First-principles data

r2SCAN run on Sc3Mg7N2 in R-3m, #166 finished: unit cell volume (hexagonal axes) = 687.2 Å³, number of atoms in the cell = 36
PBEsol run on MgAl2Se4 in P-42m finished: volume of the unit cell = 173.6 Å³, number of atoms in the cell = 7
rVV10 run on SnSSe in P21/m, #11 finished: unit-cell volume (Z = 2) = 152.2 Å³
r²SCAN+rVV10 run on LiBiSnI6 in P312, #149 finished: cell volume V = 346.4 Å³, number of atoms in the cell = 9, volume per atom = 38.49 Å³
WC run on Ba2MgF6 in P-3m1, #164 finished: cell volume V (Z = 1) = 127.2 Å³, volume per atom = 14.13 Å³
vdW-DF2 run on ReMo3SSe7 in Pm, #6 finished: unit cell volume = 276.8 Å³, number of formula units Z = 1, volume per atom = 23.07 Å³
r2SCAN run on Hg2Mo2O7 in P-1, #2 finished: volume of the unit cell = 370.5 Å³, number of formula units Z = 2, volume per atom = 16.84 Å³
r2SCAN run on ScHf5Pd16Si7 in P4/mmm finished: unit-cell volume = 889.7 Å³, number of formula units Z = 2
r2SCAN run on SrScO in P2/m, #10 finished: unit cell volume = 666.7 Å³, number of atoms in the cell = 24
r²SCAN+rVV10 run on Ag2SeO3 in P21/c, #14 finished: cell volume (Z = 4) = 337.4 Å³
r2SCAN run on Gd2CuO4 in I4/mmm, #139 finished: cell volume = 178.6 Å³, number of atoms in the cell = 14
OFR2 run on LuIrSi3 in I4mm, #107 finished: volume of the conventional unit cell (10 atoms) = 165.3 Å³, volume per atom = 16.53 Å³
PBEsol run on InGaAl2O6 in R3, #146 finished: volume of the unit cell (hexagonal axes) = 294.4 Å³, number of formula units Z = 3
r2SCAN run on Ba2Zn6Ga3 in P-62m, #189 finished: cell volume V = 241.2 Å³, number of atoms in the cell = 11, volume per atom = 21.93 Å³
r2SCAN run on NaZnF3 in Pm-3m finished: unit cell volume (Z = 1) = 63.29 Å³, volume per atom = 12.66 Å³
r2SCAN run on Y8SiSe3S3 in R-3m, #166 finished: volume of the conventional unit cell (hexagonal axes) = 1084 Å³, number of formula units Z = 3, volume per atom = 24.08 Å³
r2SCAN run on SrNiH3 in Pm-3m finished: cell volume V = 48.80 Å³, number of atoms in the cell = 5
TPSS run on BaTa2O6 in P-31m, #162 finished: volume of the conventional unit cell = 143.6 Å³, number of atoms in the cell = 9
PBE run on TiO2(B) in C2/m finished: volume of the conventional unit cell (Z = 8) = 292.3 Å³
r²SCAN+rVV10 run on Na2CaPbCl6 in R3 finished: cell volume V (hexagonal axes) = 803.4 Å³, number of atoms in the cell = 30
SG4 run on CdInPSe in R3m, #160 finished: cell volume V (hexagonal axes, Z = 3) = 319.7 Å³
r²SCAN+rVV10 run on ThPtSn in F-43m, #216 finished: volume of the conventional unit cell = 310.4 Å³, number of atoms in the cell = 12, volume per atom = 25.87 Å³
MACE-MPA-0 (machine-learned potential) run on Sn3Te4 in C2/m, #12 (remark: doubtful) finished: unit cell volume = 460.9 Å³, number of atoms in the cell = 14
r²SCAN+rVV10 run on Re2B in P63/mmc, #194 finished: volume of the conventional unit cell = 71.40 Å³, number of atoms in the cell = 6